DFT results

Crystal  Space group  System  Method  Remark  Result
Al4CdAs4Se  #160  Cd vacancy (V_Cd), in the growth that favours it most  r²SCAN with HSE06 band edges  further charges may be stable  charge-state -1 formation energy (EF at the VB maximum) 2.28 eV; charge-state -2 formation energy (EF at the VB maximum) 3.36 eV
rock-salt MgSe  Fm-3m  Tb on Mg's site, in the growth that favours it most  r²SCAN with HSE06 band edges  further charges may be stable  charge-state +1 formation energy (EF at the VB maximum) -1.99 eV; charge-state 0 formation energy (EF at the VB maximum) 0.65 eV
Ta3Bi7O18  #1  Bi vacancy (V_Bi), site 1a at 0.9 0.7 0.41, in the growth that favours it most  r²SCAN with HSE06 band edges  -  charge-state +2 formation energy (EF at the VB maximum) 2.25 eV; charge-state +1 formation energy (EF at the VB maximum) 2.84 eV; charge-state -3 formation energy (EF at the VB maximum) 6.41 eV
In2GeSe  #122  Ge-on-Se antisite (Ge_Se), in the growth that favours it most  r²SCAN+rVV10 with HSE06 band edges  -  charge-state 0 formation energy (EF at the VB maximum) 1.48 eV; charge-state -1 formation energy (EF at the VB maximum) 1.77 eV
Bi3AgTe5  #12  Te vacancy (V_Te), site 4i at 0.34 0 0.76, in the growth that favours it most  r²SCAN+rVV10 with HSE06 band edges  further charges may be stable  charge-state +2 formation energy (EF at the VB maximum) 1.11 eV; charge-state +1 formation energy (EF at the VB maximum) 1.46 eV; charge-state 0 formation energy (EF at the VB maximum) 1.41 eV
wadeite (ZrK2Si3O9)  -  Al atom occupying a Zr lattice site (Al_Zr), in the growth that favours it most  r²SCAN with HSE06 band edges  further charges may be stable  charge-state +2 formation energy (EF at the VB maximum) 2.45 eV; charge-state 0 formation energy (EF at the VB maximum) 1.52 eV; charge-state -1 formation energy (EF at the VB maximum) 3.68 eV
ZnCd2S3  #44  Al atom occupying a Zn lattice site (Al_Zn), in the growth that favours it most  r²SCAN with HSE06 band edges  -  charge-state +1 formation energy (EF at the VB maximum) -1.87 eV; charge-state 0 formation energy (EF at the VB maximum) 0.47 eV
PdGeS3  C2/m  interstitial Pd, in the growth that favours it most  r²SCAN+rVV10 with HSE06 band edges  further charges may be stable  charge-state +2 formation energy (EF at the VB maximum) -0.06 eV; charge-state +1 formation energy (EF at the VB maximum) 0.26 eV; charge-state 0 formation energy (EF at the VB maximum) 1.26 eV